{"compound": "intermetallic Mg₂RhAg", "space_group": "P4/mmm, no. 123", "method": "r2SCAN meta-GGA", "elastic stiffness C11 [GPa]": 175, "elastic stiffness C12 [GPa]": 41.8, "elastic stiffness C13 [GPa]": 77.4, "elastic stiffness C33 [GPa]": 144, "elastic stiffness C44 [GPa]": 66.4, "elastic stiffness C66 [GPa]": 2.7}
{"compound": "intermetallic CrPt₂Cu", "space_group": "P4/mmm, no. 123", "method": "r2SCAN meta-GGA", "elastic stiffness C11 [GPa]": 300, "elastic stiffness C12 [GPa]": 166, "elastic stiffness C13 [GPa]": 167, "elastic stiffness C33 [GPa]": 268, "elastic stiffness C44 [GPa]": 115, "elastic stiffness C66 [GPa]": 124}
{"compound": "strontium yttrium selenide SrY₂Se₄", "space_group": "Cmcm, no. 63", "method": "r2SCAN+rVV10", "elastic stiffness C11 [GPa]": 116, "elastic stiffness C12 [GPa]": 38.1, "elastic stiffness C13 [GPa]": 32.6, "elastic stiffness C22 [GPa]": 90.0, "elastic stiffness C23 [GPa]": 46.3, "elastic stiffness C33 [GPa]": 91.1}
{"compound": "C₂₂H₂₄CuN₆O₁₀", "space_group": "P1̄, no. 2", "method": "r2SCAN+rVV10", "elastic stiffness C44 [GPa]": 4.2, "elastic stiffness C55 [GPa]": 8.5, "elastic stiffness C66 [GPa]": 9.0, "elastic stiffness C14 [GPa]": 1.4, "elastic stiffness C15 [GPa]": 7.2, "elastic stiffness C16 [GPa]": -1.9}